| compound | symmetry | theory | result |
|---|---|---|---|
| HfZn2SiO6 | #146 | PBEsol | volume of the conventional unit cell (hexagonal axes, 30 atoms) 297.6 Å³; volume per atom 9.919 Å³ |
| beta-La | - | WC | volume of the conventional unit cell (4 atoms) 137.2 Å³ |
| CdGeS2 | #6 | MACE-MPA-0 (machine-learned potential) | volume of the conventional unit cell (4 atoms) 85.64 Å³; volume per atom 21.41 Å³ |
| B2 NiAl | Pm-3m | PBEsol | volume of the conventional unit cell 23.44 Å³; number of formula units Z 1 |